- tetragonal CuIn5Se4S4 (space group P-42m, #111), n-type carriers: r²SCAN + spin-orbit coupling (remark: The undoped crystal's own electrons and holes change the coefficient by 10 μV/K or more up to 10¹⁸ per cm³ at 900 K, and the second set's often at heavier doping and lower temperature too. Those values hang on the gap, and on giving electrons and holes the same relaxation time. r2SCAN usually makes a gap too narrow. HSE06 gives these bands a gap of 1.34 eV) S (900 K, doping 1e+18 cm⁻³) -287 μV K⁻¹, S (900 K, doping 1e+19 cm⁻³) -214 μV K⁻¹, S (900 K, doping 1e+20 cm⁻³) -85 μV K⁻¹
- tetragonal Sr3Y2O6 (space group I4/mmm, #139), n-type carriers: HSE06 + spin-orbit coupling S (900 K, doping 1e+18 cm⁻³) -521 μV K⁻¹, S (900 K, doping 1e+19 cm⁻³) -325 μV K⁻¹, S (900 K, doping 1e+20 cm⁻³) -147 μV K⁻¹
- trigonal BaMg2P2 (space group P-3m1, #164), positive charge carriers (holes): r²SCAN + spin-orbit coupling S (900 K, doping 1e+18 cm⁻³) 741 μV K⁻¹, S (900 K, doping 1e+19 cm⁻³) 545 μV K⁻¹, S (900 K, doping 1e+20 cm⁻³) 349 μV K⁻¹, S (900 K, doping 1e+21 cm⁻³) 172 μV K⁻¹
- Zn4P6N12Se (space group I-43m), holes: HSE06 + spin-orbit coupling S (900 K, doping 1e+18 cm⁻³) 884 μV K⁻¹, S (900 K, doping 1e+19 cm⁻³) 686 μV K⁻¹, S (900 K, doping 1e+20 cm⁻³) 488 μV K⁻¹, S (900 K, doping 1e+21 cm⁻³) 290 μV K⁻¹